We ran GGA-PBE on ZrHfO$_4$ [P4/mmm] and found that its cell volume V is 65.61 Å³ and its number of formula units Z is 1.
We ran r²SCAN on ScMn$_6$Ge$_6$ [P6/mmm] and found that its cell volume V (13 atoms) is 184.0 Å³.